Crystal, Space group, Method, Remark, Formation energy [eV/atom]
NaAgTl₂S₂Se₂, "C2, #5", PET-OMAD-S (machine-learned potential), -, -0.33
ZrZnInGa, "Pmmm, #47", r2SCAN meta-GGA, -, -0.42
SnSeTe, "P3̄m1, #164", rev-vdW-DF2, -, -0.10
Sr₅Ag₂In, "I4/mcm, #140", r2SCAN meta-GGA, -, -0.33
BeHg3SeTe3, Amm2, WC, doubtful: it includes the strain energy of another functional's geometry, -0.20
Cu₂CdSiTe₂Se₂, "C2, #5", r2SCAN+rVV10, -, -0.32
ordered In₀.₇₅Ga₀.₂₅P₀.₇₅As₀.₂₅, "Amm2, #38", MACE-MPA-0 (machine-learned potential), -, -0.27
SrZn2Cl6, C2/m, r2SCAN+D4, -, -1.84
Cr₂FeGa, "Immm, #71", DFT (PBEsol), -, -0.06
Pa₂Ti₂Sn₄O₁₃, "P1, #1", r2SCAN meta-GGA, -, -2.68
NiFe₃Sb₂(PO₄)₆, "R3, #146", r2SCAN+U, -, -2.06
Zr₂TaGe₆, "C222, #21", r2SCAN+SOC, doubtful: it includes the strain energy of another functional's geometry, -0.42
ZnHg2SSe2, Cmc21, r2SCAN meta-GGA, -, -0.44
CuBi, "Pmma, #51", r2SCAN+rVV10, -, 0.08
HfRhIrSn, F-43m, r2SCAN meta-GGA, -, -0.71
CuMg₂Ta₂O₈, "C2/c, #15", r2SCAN meta-GGA, -, -2.69